When La4CuMn3O12 (P-1, triclinic) is calculated with r2SCAN+U, the energy above the convex hull is 0.0 meV per atom, the density of states at the Fermi level is 0.07 per eV per atom, the bare electronic specific heat coefficient γ is 3.4 mJ/(mol K²) and the mass per unit volume is 6.76 g/cm³.
When Ca4AlSn8 (Pmm2, orthorhombic) is calculated with DFT (r2SCAN), the energy above the convex hull is 116 meV per atom, the cohesive energy is 3.31 eV per atom, the density of states at the Fermi level is 0.52 per eV per atom, the bare electronic specific heat coefficient γ is 16.0 mJ/(mol K²), the mass per unit volume is 5.21 g/cm³ and the spin-orbit-corrected formation energy per atom is -0.391 eV per atom.
When CaCu2Sn2 (C2/m, monoclinic) is calculated with DFT (r2SCAN), the energy above the convex hull is 0.0 meV per atom, the cohesive energy is 3.62 eV per atom, the density of states at the Fermi level is 0.34 per eV per atom, the bare electronic specific heat coefficient γ is 4.00 mJ/(mol K²), the mass per unit volume is 6.37 g/cm³ and the spin-orbit-corrected formation energy per atom is -0.340 eV per atom.
We ran DFT (r2SCAN) on Sc2AuSe (Cmcm) and found that its energy above the convex hull is 4 meV per atom, its cohesive energy is 4.85 eV per atom, its density of states at the Fermi level is 0.46 per eV per atom, its bare electronic specific heat coefficient γ is 4.36 mJ/(mol K²), its mass per unit volume is 7.42 g/cm³ and its spin-orbit-corrected formation energy per atom is -1.368 eV per atom.